Simulation summary

Formula & Symmetry & Method & Result & measured \\
\hline
SnSc & I4$_{1}$/amd & r²SCAN & ρ 6.00 g/cm3; signed distance to the hull of all other phases (positive above) -21 meV/atom; cohesive energy 4.34 eV/atom; density of states at the Fermi level 0.27 per eV per atom & - \\
cubic magnesium stannide & - & PBEsol & longitudinal wave velocity of the polycrystalline aggregate 4.768 km s⁻¹; transverse acoustic velocity v$_{T}$ in polycrystalline form 2.820 km s⁻¹; θ$_{D}$ from the mean sound velocity 315.8 K & Debye temperature 240 K \\
Co$_{2}$MgLuB$_{8}$ & Amm2 & PET-OMat, quasi-harmonic to first order, on a structure that the potential relaxed and DFT didn't & orientationally averaged coefficient of linear thermal expansion α at 300 K from a machine-learned interatomic potential 7.8 ppm/°C; mean linear thermal expansion coefficient from 300 to 1000 K predicted by a machine-learning potential 9.9 ppm/°C; average Grüneisen parameter at 300 K from a machine-learning potential 1.49; constant-volume temperature derivative of pressure at 300 K from a machine-learned force field 4.54 MPa/K; lattice thermal expansion coefficient (1/a)(da/dT) at 300 K with an ML potential 10.6 ppm/°C; α$_{b}$ (300 K, MLIP) 7.2 ppm/°C & - \\
TiRu2Ga & P4/mmm & WC & D(E) averaged from about 0.2 eV below to about 0.2 eV above E$_{F}$ 0.602 states/eV per atom; ⟨v$_{F}$⟩ 3.965 10⁵ m/s & - \\